Formula	Symmetry	Functional	Result
TiGa2ZnN4	Pmn21	r2SCAN meta-GGA	unit cell volume 187.0 Å³; number of atoms in the cell 16
TeO2	Fdd2	vdW-DF-cx	volume of the unit cell (24 atoms) 363.7 Å³